Calculated properties

We ran PET-OMat-S+D3(BJ) (machine-learned potential) on orthorhombic ordered Sc0.5In0.5N (Pmmn) and found that its cell volume V (8 atoms) is 95.72 Å³.
We ran PBE on orthorhombic zirconium monogermanide (ZrGe) (Pnma) and found that its volume of the conventional unit cell (8 atoms) is 151.9 Å³.
We ran PBEsol on orthorhombic indium monoiodide (InI) (Cmcm) and found that its cell volume V is 276.2 Å³ and its number of formula units Z is 4.
We ran r2SCAN on K9Pb (P-1) and found that its unit-cell volume (20 atoms) is 1375 Å³.
We ran PET-OMAD-S (machine-learned potential) on monoclinic Sc5InN6 (C2/m) and found that its volume of the unit cell (Z = 2) is 273.0 Å³.
We ran Stillinger-Weber (force field) on orthorhombic ordered ZnS0.5Se0.5 (I212121) and found that its unit cell volume is 687.4 Å³, its number of atoms in the cell is 32 and its volume per atom is 21.48 Å³.
When monoclinic ordered Sn0.5Ge2.5N4 (Pm) is calculated with LDA, the cell volume (14 atoms) is 175.4 Å³ and the volume per atom is 12.53 Å³.
We ran MACE-MPA-0 (machine-learned potential) on monoclinic ordered Mg0.5Zn0.5O (C2/m) and found that its volume of the conventional unit cell is 237.7 Å³ and its number of atoms in the cell is 24.